| compound | symmetry | theory | result |
|---|---|---|---|
| Co4CuTi3 | R-3m | r2SCAN | unit cell volume (hexagonal axes, Z = 3) 291.7 Å³; volume per atom 12.16 Å³ |
| L12 AgPt3 | - | r2SCAN+SOC | unit cell volume 62.41 Å³; number of atoms in the cell 4 |